crystal  symmetry  theory  result
VPt3Se6Te2  P3m1  rev-vdW-DF2  conventional cell volume (12 atoms) 262.0 Å³; volume per atom 21.83 Å³
Fe5Co4Ni  P4/mmm, no. 123  DFT-PBEsol  volume of the unit cell (10 atoms) 110.0 Å³
MnRu2Bi  Immm  DFT-HSE06  unit cell volume 126.4 Å³; number of formula units Z 2; volume per atom 15.80 Å³
Zr2Nb2CN  P2/m, no. 10  HSEsol  cell volume V 88.14 Å³; number of formula units Z 1; volume per atom 14.69 Å³
CoPd  Pmma, no. 51  DFT-PBEsol  unit-cell volume 50.69 Å³; number of atoms in the cell 4
MgCd4Se5  R3m, no. 160  AM05  cell volume (hexagonal axes) 859.7 Å³; number of formula units Z 3; volume per atom 28.66 Å³
HgZnAl6  P4/mmm  PET-OMat-S (machine-learned potential)  volume of the unit cell (8 atoms) 140.0 Å³
LiBiO2  R-3m, no. 166  DFT-PBE  conventional cell volume (hexagonal axes) 165.6 Å³; number of formula units Z 3; volume per atom 13.80 Å³
Sn3Ge2SiN8  Pm, no. 6  DFT-PBEsol  unit cell volume 196.9 Å³; number of formula units Z 1; volume per atom 14.06 Å³
Zn4SSeTe2  I-42m, no. 121  PET-MAD-S 1.6 (machine-learned potential)  cell volume (16 atoms) 395.0 Å³
ZnAs2Te  R3m  rev-vdW-DF2  unit cell volume (hexagonal axes) 305.4 Å³; number of atoms in the cell 12; volume per atom 25.45 Å³
ThPt  Pnma  DFT-PBE  unit cell volume 197.6 Å³; number of formula units Z 4
cubic perovskite BaNbO3  -  DFT-r2SCAN  unit cell volume (Z = 1) 68.94 Å³
NaHg2AlS4  I-42m, no. 121  DFT-HSE06  unit-cell volume 389.1 Å³; number of formula units Z 2; volume per atom 24.32 Å³
Hf3Sn2N2  P-3m1  DFT-r2SCAN  unit-cell volume (7 atoms) 115.9 Å³
TaNbSi  P3m1, no. 156  DFT (LDA)  unit cell volume (Z = 1) 50.74 Å³; volume per atom 16.91 Å³